Calculated properties

Nitrogen at an interstitial site (N_i) in A-type La2O3 (defect formation energy minimized over growth conditions) was studied in r2SCAN with HSE06 band edges (remark: further charges may be stable), where its energy of formation for net charge -3 with the electron chemical potential at the VBM equals 14.09 eV.

Interstitial selenium (Se_i) in YBiSe3 in P2_1/m (defect formation energy minimized over growth conditions) was studied in r2SCAN+rVV10 with HSE06 band edges (remark: further charges may be stable), where its energy of formation for net charge +4 with the electron chemical potential at the VBM equals -0.07 eV, its energy of formation for net charge +3 with the electron chemical potential at the VBM equals 0.23 eV, its energy of formation for net charge +2 with the electron chemical potential at the VBM equals 0.43 eV, its energy of formation for net charge +1 with the electron chemical potential at the VBM equals 0.84 eV, its energy of formation for net charge 0 with the electron chemical potential at the VBM equals 1.24 eV and its energy of formation for net charge -1 with the electron chemical potential at the VBM equals 3.11 eV.

A vacant nitrogen site (VN) in Mg4TiN4 in P-1 (Wyckoff 2i, x = 0.34, y = 0.32, z = 0.53, growth conditions giving the defect its lowest formation energy) was studied in r2SCAN with HSE06 band edges, where its energy of formation for net charge +3 with the electron chemical potential at the VBM equals -3.12 eV, its energy of formation for net charge +2 with the electron chemical potential at the VBM equals -2.68 eV, its energy of formation for net charge +1 with the electron chemical potential at the VBM equals -1.37 eV, its energy of formation for net charge 0 with the electron chemical potential at the VBM equals 1.23 eV and its energy of formation for net charge -1 with the electron chemical potential at the VBM equals 4.39 eV.

Within r2SCAN with HSE06 band edges, lanthanum at the strontium position (LaSr) in SrSi7N10 in Pc (defect formation energy minimized over growth conditions) (remark: further charges may be stable) is found to have an energy of formation for net charge +1 with the electron chemical potential at the VBM of -2.18 eV.

Within r2SCAN+rVV10 with HSE06 band edges, a vacant oxygen site (VO) in matlockite-type BiOCl (defect formation energy minimized over growth conditions) (remark: further charges may be stable) is found to have an energy of formation for net charge -4 with the electron chemical potential at the VBM of 16.46 eV.

Within r2SCAN+rVV10 with HSE06 band edges, silver on the tin site (AgSn) in Ag2SnTe2Se in Cmc2_1 (defect formation energy minimized over growth conditions) (remark: further charges may be stable) is found to have an energy of formation for net charge 0 with the electron chemical potential at the VBM of 1.34 eV, an energy of formation for net charge -1 with the electron chemical potential at the VBM of 1.52 eV, an energy of formation for net charge -2 with the electron chemical potential at the VBM of 1.95 eV and an energy of formation for net charge -3 with the electron chemical potential at the VBM of 3.24 eV.

Within r2SCAN with HSE06 band edges, interstitial oxygen (O_i) in Ag2SO3 in P2_1/c (defect formation energy minimized over growth conditions) (remark: further charges may be stable) is found to have an energy of formation for net charge +1 with the electron chemical potential at the VBM of 0.10 eV and an energy of formation for net charge 0 with the electron chemical potential at the VBM of -0.09 eV.

Mg on Si's site in Mg2SiO4 in Cmc21 (in the growth that favours it most) was studied in r2SCAN with HSE06 band edges (remark: further charges may be stable), where its energy of formation for net charge -1 with the electron chemical potential at the VBM equals 3.27 eV and its energy of formation for net charge -2 with the electron chemical potential at the VBM equals 5.44 eV.

F on Se's site in AgIn2PSe2 in I-4m2 (in the growth that favours it most) was studied in r2SCAN+rVV10 with HSE06 band edges, where its energy of formation for net charge +1 with the electron chemical potential at the VBM equals 0.71 eV, its energy of formation for net charge 0 with the electron chemical potential at the VBM equals 1.56 eV and its energy of formation for net charge -1 with the electron chemical potential at the VBM equals 2.52 eV.

Within r2SCAN with HSE06 band edges, Dy on Cu's site in ilmenite-type CuVO3 in R-3 (in the growth that favours it most) (remark: further charges may be stable) is found to have an energy of formation for net charge +2 with the electron chemical potential at the VBM of 0.24 eV, an energy of formation for net charge +1 with the electron chemical potential at the VBM of 1.61 eV and an energy of formation for net charge 0 with the electron chemical potential at the VBM of 3.04 eV.

Within r2SCAN+rVV10 with HSE06 band edges, As on P's site in monoclinic GeP in C2/m (site 4i at 0.04 0 0.33, in the growth that favours it most) is found to have an energy of formation for net charge 0 with the electron chemical potential at the VBM of -0.01 eV and an energy of formation for net charge -2 with the electron chemical potential at the VBM of 2.85 eV.

Nitrogen at the sulfur position (NS) in P2S7 in P2_1/c (4e site, x = 0.03, y = 0.65, z = 0.82, in the growth limit that most favours the defect) was studied in r2SCAN+rVV10 with HSE06 band edges, where its energy of formation for net charge +1 with the electron chemical potential at the VBM equals 1.37 eV, its energy of formation for net charge 0 with the electron chemical potential at the VBM equals 2.46 eV and its energy of formation for net charge -1 with the electron chemical potential at the VBM equals 3.23 eV.

Within r2SCAN with HSE06 band edges, nitrogen at the oxygen position (NO) in PdB2O4 in I-42d (16e site, x = 0.07, y = 0.66, z = 0.25, in the growth limit that most favours the defect) is found to have an energy of formation for net charge +1 with the electron chemical potential at the VBM of 2.85 eV, an energy of formation for net charge 0 with the electron chemical potential at the VBM of 3.28 eV and an energy of formation for net charge -1 with the electron chemical potential at the VBM of 5.58 eV.

Within r2SCAN with HSE06 band edges, oxygen at the nitrogen position (ON) in Ga7BN8 in Cm (4b position, fractional coordinates 0.08, 0.28, 0.53, optimal growth conditions for forming the defect) (remark: further charges may be stable) is found to have an energy of formation for net charge +1 with the electron chemical potential at the VBM of -2.55 eV and an energy of formation for net charge -1 with the electron chemical potential at the VBM of 4.03 eV.

Within r2SCAN with HSE06 band edges, nickel at the vanadium position (Ni_V) in Ca2V2O7 in C2/m (defect formation energy minimized over growth conditions) is found to have an energy of formation for net charge +1 with the electron chemical potential at the VBM of 2.32 eV, an energy of formation for net charge 0 with the electron chemical potential at the VBM of 3.60 eV, an energy of formation for net charge -1 with the electron chemical potential at the VBM of 5.67 eV and an energy of formation for net charge -2 with the electron chemical potential at the VBM of 8.28 eV.

Within r2SCAN+rVV10 with HSE06 band edges, a vacant sulfur site (VS) in Ga2TeS4 in I4/m (defect formation energy minimized over growth conditions) is found to have an energy of formation for net charge +2 with the electron chemical potential at the VBM of 1.28 eV, an energy of formation for net charge +1 with the electron chemical potential at the VBM of 2.42 eV, an energy of formation for net charge 0 with the electron chemical potential at the VBM of 2.09 eV, an energy of formation for net charge -1 with the electron chemical potential at the VBM of 2.95 eV, an energy of formation for net charge -2 with the electron chemical potential at the VBM of 5.93 eV and an energy of formation for net charge -3 with the electron chemical potential at the VBM of 8.58 eV.

Within r2SCAN+rVV10 with HSE06 band edges, nitrogen at the tellurium position (NTe) in InSiTe3 in C2/m (8j site at (0.24, 0.17, 0.74), most favorable growth conditions for the defect) is found to have an energy of formation for net charge +1 with the electron chemical potential at the VBM of 2.89 eV and an energy of formation for net charge -1 with the electron chemical potential at the VBM of 4.20 eV.

Arsenic at the oxygen position (AsO) in alpha-quartz SiO2 (defect formation energy minimized over growth conditions) was studied in r2SCAN with HSE06 band edges (remark: further charges may be stable), where its energy of formation for net charge +3 with the electron chemical potential at the VBM equals -2.84 eV, its energy of formation for net charge +2 with the electron chemical potential at the VBM equals -1.78 eV, its energy of formation for net charge +1 with the electron chemical potential at the VBM equals 0.41 eV, its energy of formation for net charge 0 with the electron chemical potential at the VBM equals 2.88 eV and its energy of formation for net charge -1 with the electron chemical potential at the VBM equals 8.04 eV.

Within r2SCAN with HSE06 band edges, fluorine at the selenium position (FSe) in Cu2CdSiSe3S in Cm (2a position (0.64, 0, 0.22), optimal growth conditions for forming this defect) is found to have an energy of formation for net charge +1 with the electron chemical potential at the VBM of 0.57 eV, an energy of formation for net charge 0 with the electron chemical potential at the VBM of 2.17 eV and an energy of formation for net charge -1 with the electron chemical potential at the VBM of 3.96 eV.

Barium at the rubidium position (BaRb) in RbLiHfS3 in Cmcm (defect formation energy minimized over growth conditions) was studied in r2SCAN with HSE06 band edges (remark: further charges may be stable), where its energy of formation for net charge +1 with the electron chemical potential at the VBM equals -1.98 eV and its energy of formation for net charge 0 with the electron chemical potential at the VBM equals 0.52 eV.

Within r2SCAN with HSE06 band edges, chlorine at the oxygen position (ClO) in pyrochlore La2Zr2O7 (48f (0.42, 0.12, 0.12), growth conditions giving the lowest defect formation energy) (remark: further charges may be stable) is found to have an energy of formation for net charge +1 with the electron chemical potential at the VBM of -2.22 eV.

Within r2SCAN+rVV10 with HSE06 band edges, thulium at the barium position (TmBa) in Ba2OTe in P4/nmm (2a position (0.75, 0.25, 0), optimal growth conditions for forming this defect) is found to have an energy of formation for net charge +1 with the electron chemical potential at the VBM of -2.10 eV and an energy of formation for net charge 0 with the electron chemical potential at the VBM of 0.48 eV.

Within r2SCAN with HSE06 band edges, beryllium on the zinc site (BeZn) in ZnBe3Te4 in P-43m (defect formation energy minimized over growth conditions) (remark: Its formation energy is below zero at every Fermi level, so either the crystal takes up this defect in bulk, or a competing phase that would limit it isn't listed) is found to have an energy of formation for net charge 0 with the electron chemical potential at the VBM of -0.12 eV.

Within r2SCAN with HSE06 band edges, Ge on Mg's site in MgGeN2 in I-42d (in equilibrium with the phases into which the crystal would decompose) is found to have an energy of formation for net charge +2 with the electron chemical potential at the VBM of -2.34 eV, an energy of formation for net charge 0 with the electron chemical potential at the VBM of 4.25 eV and an energy of formation for net charge -1 with the electron chemical potential at the VBM of 8.56 eV.

Tin at the bismuth position (SnBi) in orthorhombic BiTaO4 (defect formation energy minimized over growth conditions) was studied in r2SCAN with HSE06 band edges (remark: further charges may be stable), where its energy of formation for net charge +1 with the electron chemical potential at the VBM equals -0.67 eV, its energy of formation for net charge 0 with the electron chemical potential at the VBM equals 1.39 eV and its energy of formation for net charge -1 with the electron chemical potential at the VBM equals 3.27 eV.

Within r2SCAN with HSE06 band edges, interstitial silver (Ag_i) in AgZnPS4 in Pna2_1 (defect formation energy minimized over growth conditions) is found to have an energy of formation for net charge +1 with the electron chemical potential at the VBM of -0.66 eV, an energy of formation for net charge -1 with the electron chemical potential at the VBM of 4.86 eV, an energy of formation for net charge -2 with the electron chemical potential at the VBM of 8.29 eV and an energy of formation for net charge -3 with the electron chemical potential at the VBM of 11.48 eV.

Within r2SCAN with HSE06 band edges, chlorine at the oxygen position (ClO) in spinel ZnIn2O4 (defect formation energy minimized over growth conditions) (remark: further charges may be stable) is found to have an energy of formation for net charge +1 with the electron chemical potential at the VBM of -1.90 eV.

Within r2SCAN with HSE06 band edges, magnesium at the lanthanum position (MgLa) in LaCuS2 in P2_1/c (defect formation energy minimized over growth conditions) is found to have an energy of formation for net charge +1 with the electron chemical potential at the VBM of 1.43 eV and an energy of formation for net charge -1 with the electron chemical potential at the VBM of 1.91 eV.

Promethium at the indium position (PmIn) in InAl4Sb5 in Imm2 (defect formation energy minimized over growth conditions) was studied in r2SCAN+rVV10 with HSE06 band edges, where its energy of formation for net charge +1 with the electron chemical potential at the VBM equals 2.33 eV, its energy of formation for net charge 0 with the electron chemical potential at the VBM equals 2.25 eV, its energy of formation for net charge -1 with the electron chemical potential at the VBM equals 3.71 eV and its energy of formation for net charge -3 with the electron chemical potential at the VBM equals 7.64 eV.

Within r2SCAN+rVV10 with HSE06 band edges, cerium at the cadmium position (CeCd) in MgCd4S5 in I-4 (defect formation energy minimized over growth conditions) (remark: further charges may be stable) is found to have an energy of formation for net charge +2 with the electron chemical potential at the VBM of -0.59 eV and an energy of formation for net charge +1 with the electron chemical potential at the VBM of -0.48 eV.

Selenium at the antimony position (SeSb) in Hf2Pd2AlSb in I-42d (defect formation energy minimized over growth conditions) was studied in r2SCAN with HSE06 band edges, where its energy of formation for net charge +1 with the electron chemical potential at the VBM equals 1.43 eV and its energy of formation for net charge 0 with the electron chemical potential at the VBM equals 2.10 eV.

Holmium at the barium position (HoBa) in Ba(PF6)F in P-1 (defect formation energy minimized over growth conditions) was studied in r2SCAN with HSE06 band edges, where its energy of formation for net charge +1 with the electron chemical potential at the VBM equals -3.05 eV, its energy of formation for net charge 0 with the electron chemical potential at the VBM equals 3.01 eV and its energy of formation for net charge -1 with the electron chemical potential at the VBM equals 7.95 eV.